α-quartz SiO2 in P3221, C on Si's site next to interstitial K
functional: PBE0
pairing energy (positive = bound) for (C_Si-K_i)^2+ from C_Si^+ + K_i^+: 0.09 eV
pairing energy (positive = bound) for (C_Si-K_i)^+ from C_Si^0 + K_i^+: 0.25 eV

4H-SiC in P63mc, Ga on Si's site next to Mg on Si's site
functional: DFT-r2SCAN
pairing energy (positive = bound) for (Ga_Si-Mg_Si)^0 from Ga_Si^- + Mg_Si^+: 0.40 eV
pairing energy (positive = bound) for (Ga_Si-Mg_Si)^- from Ga_Si^- + Mg_Si^0: 0.05 eV
pairing energy (positive = bound) for (Ga_Si-Mg_Si)^2- from Ga_Si^- + Mg_Si^-: -0.33 eV
pairing energy (positive = bound) for (Ga_Si-Mg_Si)^3- from Ga_Si^- + Mg_Si^2-: -1.00 eV

bixbyite In2O3 in Ia-3, Mg on In's site next to a vacancy of O
functional: PBE0
pairing energy (positive = bound) for (Mg_In-V_O)^2+ from Mg_In^0 + V_O^2+: 0.50 eV
pairing energy (positive = bound) for (Mg_In-V_O)^+ from Mg_In^- + V_O^2+: 1.09 eV

m-HfO2, yttrium–fluorine complex (Y_Hf–F_i)
functional: DFT-HSE06
remark: Y_Hf–F_i(+1) can rearrange into a lower defect; Y_Hf–F_i(+1) is lower with its parts further apart; the host may rearrange around Y_Hf–F_i(+1); a lower state of Y_Hf–F_i(+1) may be missing; Y_Hf–F_i can rearrange into a lower defect; F_i(+1) can rearrange into a lower defect; F_i can rearrange into a lower defect
pairing energy (positive = bound) for (Y_Hf-F_i)^+ from Y_Hf^0 + F_i^+: 0.88 eV

HfZrO4 in Pc, W on Hf's site next to a vacancy of Hf, an ordered alloy
functional: DFT-HSE06
remark: W_Hf–v_Hf(-4) may not be converged; W_Hf–v_Hf can rearrange into a lower defect; v_Hf can rearrange into a lower defect; a level of W_Hf–v_Hf may be missing
pairing energy (positive = bound) for (W_Hf-V_Hf)^4- from W_Hf^0 + V_Hf^4-: 0.05 eV

m-O2Zr, calcium–scandium complex (Ca_Zr–Sc_Zr)
functional: DFT-HSE06
remark: the host may rearrange around Ca_Zr–Sc_Zr(-1); the host may rearrange around Ca_Zr(0)
pairing energy (positive = bound) for (Ca_Zr-Sc_Zr)^- from Ca_Zr^0 + Sc_Zr^-: 0.44 eV

GaInO4Zn in P2/m, no. 10, tin–vacancy complex (Sn_Ga–V_O), ordered mixed crystal
functional: DFT-HSE06
pairing energy (positive = bound) for EF at the VBM: -1.62 eV
pairing energy (positive = bound) for EF at midgap: -0.85 eV
pairing energy (positive = bound) for EF at the CBM: 1.22 eV
pairing energy (positive = bound) for neutral pair from neutral constituents: 1.22 eV

beta-N4Si3, boron–germanium complex (B_Si–Ge_Si)
functional: DFT-r2SCAN
pairing energy (positive = bound) for (B_Si-Ge_Si)^0 from B_Si^0 + Ge_Si^0: 0.16 eV
pairing energy (positive = bound) for (B_Si-Ge_Si)^- from B_Si^- + Ge_Si^0: 0.12 eV

zinc-blende Si0.5Ge0.5 in F-43m, no. 216, tin–tin complex (Sn_Ge–Sn_Ge), ordered mixed crystal
functional: DFT-HSE06
remark: Sn_Ge–Sn_Ge(0) can rearrange into a lower defect; Sn_Ge(0) can rearrange into a lower defect
pairing energy (positive = bound) for (Sn_Ge-Sn_Ge)^0 from Sn_Ge^0 + Sn_Ge^0: -0.02 eV

zinc-blende TeZn, aluminum–phosphorus complex (Al_Zn–P_Te)
functional: DFT-r2SCAN
pairing energy (positive = bound) for (Al_Zn-P_Te)^0 from Al_Zn^+ + P_Te^-: 0.57 eV

corundum (Al2O3), calcium–zinc complex (Ca_Al–Zn_Al)
functional: DFT-HSE06
remark: the host may rearrange around Ca_Al–Zn_Al(+2)
pairing energy (positive = bound) for EF at the VBM: 0.47 eV